DFT results

r²SCAN+rVV10 run on HgCd3 [P63/mmc] finished: volume of the conventional unit cell = 173.0 Å³, number of atoms in the cell = 8
PBEsol run on Ru₂Pt [R32, No. 155] finished: cell volume (hexagonal axes) = 249.8 Å³, number of atoms in the cell = 18
r²SCAN run on K₃InF₆ [R3̄, No. 148] finished: conventional cell volume (hexagonal axes, Z = 3) = 540.0 Å³
r²SCAN+rVV10 run on Ag2BeSiSe2S2 [C2] finished: unit cell volume (Z = 2) = 325.3 Å³
r²SCAN run on Cd6SSe2Te3 [C2/m] finished: volume of the unit cell (24 atoms) = 613.2 Å³, volume per atom = 25.55 Å³
r²SCAN+rVV10 run on Ag2HgSiTe2Se2 [C2] finished: unit cell volume (16 atoms) = 441.9 Å³
PBEsol run on 2H-AlAuO2 [P63/mmc] finished: cell volume V (Z = 2) = 88.77 Å³
EAM (force field) run on WFe₂ Laves phase finished: cell volume (Z = 4) = 153.6 Å³
PET-OMat-S (machine-learned potential) run on CsKNaAlH6 [F-43m] finished: conventional cell volume = 595.8 Å³, number of formula units Z = 4
r²SCAN run on BaIn₆Sn [P4/mmm, No. 123] finished: unit cell volume (Z = 1) = 242.2 Å³, volume per atom = 30.28 Å³
r²SCAN run on CaLa₂PdO₆ [P2₁/c, No. 14] finished: unit-cell volume (Z = 2) = 273.4 Å³, volume per atom = 13.67 Å³
rigid-ion Morse (force field) run on ordered Ba₀.₅Ca₀.₅TiO₃ [P4/mmm, No. 123] finished: unit cell volume (10 atoms) = 121.1 Å³, volume per atom = 12.11 Å³
r²SCAN0 run on chalcopyrite CuGaS₂ finished: conventional cell volume (16 atoms) = 298.2 Å³
PET-OMat-S+D3(BJ) (machine-learned potential) run on In₈Te₂Se₃S₃ [Cm, No. 8] finished: cell volume V = 952.5 Å³, number of formula units Z = 2
r²SCAN run on Li₂CaMgN₂ [I4̄2d, No. 122] finished: unit-cell volume = 289.2 Å³, number of atoms in the cell = 24
r²SCAN run on Ga₇AlP₈ [F4̄3m, No. 216] finished: cell volume = 1299 Å³, number of formula units Z = 4, volume per atom = 20.30 Å³
r²SCAN run on CuMnSeI [I2₁2₁2₁, No. 24] finished: unit cell volume = 422.1 Å³, number of formula units Z = 4
HSE06+D3 run on 2H-CrS₂ finished: unit cell volume = 97.92 Å³, number of formula units Z = 2, volume per atom = 16.32 Å³
LDA run on Ta₂Ru₃ [Fmmm, No. 69] finished: volume of the conventional unit cell = 301.5 Å³, number of atoms in the cell = 20
HSE06 run on ordered Ga₀.₂₅Al₀.₇₅P [P4̄3m, No. 215] finished: volume of the conventional unit cell = 164.0 Å³, number of atoms in the cell = 8, volume per atom = 20.50 Å³
PET-OMat-S (machine-learned potential) run on ordered Sn₀.₁₂₅Si₀.₈₇₅ [Cm, No. 8] finished: volume of the unit cell = 353.2 Å³, number of atoms in the cell = 16, volume per atom = 22.08 Å³
r²SCAN run on K₄LiMg₃H₁₂ [Im3̄m, No. 229] finished: unit cell volume = 515.2 Å³, number of formula units Z = 2, volume per atom = 12.88 Å³
SevenNet-l3i5+D3(BJ) (machine-learned potential) run on As₂Se₃ [C2/m, No. 12] finished: conventional cell volume (Z = 4) = 461.3 Å³
PBEsol run on Co₄CuAgAl₂ [Cmmm, No. 65] (remark: doubtful: it relaxed to a cell whose proportions differ from the given one's by over 8%) finished: conventional cell volume = 191.6 Å³, number of formula units Z = 2